DFT results

compound & space group & case & functional & remark & result \\
\hline
HgMnH6 & C2/m & - & DFT (LDA) & doubtful: it includes the strain energy of another functional's geometry & formation energy 0.26 eV per atom \\
B2Mn7Sc3 & R-3m, rhombohedral & - & DFT (r2SCAN) & - & largest spin moment within a sphere 3.36 μB \\
CaFeO14P4V & P1, triclinic & - & r2SCAN+U & - & Curie Weiss temperature -10 K \\
In3Zn & Pnma, orthorhombic & - & DFT (r2SCAN) & - & colour CIELAB (L*) 95; colour CIELAB (a*) 0.00; colour CIELAB (b*) 1; colour CIELAB (C*) 1 \\
YCu6O8 & Fm-3m & - & DFT (r2SCAN) & - & interband ε2 (3 eV) 4.4; interband ε2 (5 eV) 2.7 \\
MgO6RhY2 & P21/c, monoclinic & - & hybrid DFT (HSE06) & - & electronic permittivity 5.00; refractive index 2.24; birefringence 0.104; reflectance below the gap 0.146; electronic polarisability 15.5 Å³ per formula unit \\
AlC2Nb4Sn & P-6m2, hexagonal & - & DFT-PBEsol & - & formation energy -0.55 eV per atom \\
orthorhombic BaSi2 & Pnma & (001) surface, ending in Ba over 2 Si, from the bulk band edges & hybrid DFT (HSE06) & - & surface ionization energy 3.23 eV \\
ordered W0.5Mo0.5O3 & P21/c, monoclinic & - & hybrid DFT (HSE06) & - & calculated least direct gap 3.06 eV; calculated band gap with spin-orbit coupling 3.05 eV \\
B2LaPt8Sr & P6/mmm, hexagonal & - & DFT (r2SCAN) & - & bulk modulus 185 GPa \\
hexagonal NiSb(10-11)/hexagonal Ta4AlC3(0001) interface & - & - & r2SCAN+rVV10 & - & work of separation 3.61 J/m²; shortest distance across 2.39 Å; contact potential -0.56 eV \\
Ba3Sn2 & P43212 & Sb on Sn's site, in the growth that favours it most & r2SCAN with HSE06 band edges & further charges may be stable & formation energy with Fermi level at valence band top (charge +1) 0.15 eV; formation energy with Fermi level at valence band top (charge 0) 0.89 eV \\
TlBi2Cl7 & P-1 & - & r2SCAN+rVV10 & - & calculated least direct gap 3.76 eV; calculated band gap with spin-orbit coupling 2.81 eV \\
Al3MoZr4 & P4/mmm, tetragonal & - & DFT (r2SCAN) & - & interband ε2 (0.5 eV) 51; interband ε2 (0.75 eV) 52; interband ε2 (1 eV) 43; interband ε2 (1.25 eV) 36; interband ε2 (1.5 eV) 34; interband ε2 (2 eV) 26 \\
CdGd3O & R-3m, rhombohedral & - & DFT (r2SCAN) & - & volume 22.6 Å³ per atom \\
indium monosulfide & P-6m2, hexagonal & - & r2SCAN+rVV10 & - & bulk over shear modulus 1.79; longitudinal sound speed 3.42 km/s; transverse sound speed 1.94 km/s; mean sound speed 2.16 km/s; Debye temperature 216 K; minimum lattice thermal conductivity 0.46 W/(m K) \\
Au2FeY5 & Pbam, orthorhombic & - & DFT (r2SCAN) & - & states at the Fermi level 0.86 per eV per atom \\
cubic Ir2P(111)/tetragonal AgGaSe2(110) interface & - & - & r2SCAN+rVV10 & this method failed a lab check: work of separation & work of separation 1.59 J/m² \\
GaH2N & P3m1, trigonal & - & r2SCAN+rVV10 & - & distance to the next valence band 0.00 eV \\
magnesium acetylide & P42/mnm, tetragonal & - & MGGAC & - & median energy of the optical transitions 7.601 eV \\
Sr3Si2B6O16 & P-1 & holes & r2SCAN with spin–orbit coupling & The holes are so heavy that they may hop rather than move in bands, which the calculation assumes & Seebeck coefficient at 900 K (doping 1e+18 per cm³) 830 μV/K; Seebeck coefficient at 900 K (doping 1e+19 per cm³) 631 μV/K; Seebeck coefficient at 900 K (doping 1e+20 per cm³) 433 μV/K; Seebeck coefficient at 900 K (doping 1e+21 per cm³) 232 μV/K \\
ordered Mg0.25Hg0.75Se & I-42m, tetragonal & - & r2SCAN+rVV10 & - & vibrational free energy (50 K) 20 meV/atom; vibrational free energy (100 K) 11 meV/atom; vibrational free energy (200 K) -21 meV/atom; vibrational free energy (298 K) -64 meV/atom; vibrational free energy (600 K) -239 meV/atom; vibrational free energy (1000 K) -531 meV/atom \\
C2P2Ti3V & P3m1, trigonal & - & PET-OMAD-S (machine-learned potential) & - & elastic constant C44 198.2 GPa; Poisson's ratio (Hill average) 0.221; longitudinal speed of sound in a polycrystal 8.757 km/s; transverse speed of sound in a polycrystal 5.241 km/s; elastic Debye temperature 758.3 K \\
SmMn(SeO3)2Cl & P-1 & - & r2SCAN+U and HSE06 & - & strongest infrared line 696 cm-1; strongest infrared line's intensity 1319 km/mol; total infrared intensity 5478 km/mol; highest polar longitudinal frequency 842 cm-1 \\
C4N2O2Zr7 & P-3m1, trigonal & - & DFT (r2SCAN) & - & volume 13.2 Å³ per atom \\
PPbPt5 & P4/mmm, tetragonal & (110) biaxial strain, ε = +1.2% & HSEsol+SOC & - & density of states within about 0.2 eV of the Fermi level 0.294 states/eV per atom \\
Sc4PtAg3 & P4/mmm & - & DFT (r2SCAN) & - & volume 19.3 Å³ per atom \\
Hf2O & Pnnm & - & hybrid DFT (HSE06) & - & calculated band gap 0.00 eV \\
BaFe2O4 & P6322 & - & hybrid DFT (HSE06) & - & calculated band gap 4.60 eV \\
Zr3GeN & Cmcm & - & DFT (r2SCAN) & metallic, and in good metals electrons carry most of the heat & electronic thermal conductivity by Wiedemann Franz at 300 K 20 W/(m K); bulk over shear modulus 1.71; longitudinal sound speed 6.46 km/s; transverse sound speed 3.71 km/s; mean sound speed 4.12 km/s; Debye temperature 478 K; minimum lattice thermal conductivity 1.2 W/(m K) \\
Ra2Te3 & P-1 & - & r2SCAN+rVV10 shifted to the HSE06 gap & - & onset of direct absorption at 10 per μm 2.15 eV; efficiency of an ideal solar cell 0.5 μm thick by direct absorption 21.3 % \\
CdCu2GeS2Te2 & Fmm2, orthorhombic & - & DFT (r2SCAN) & - & volume 24.0 Å³ per atom \\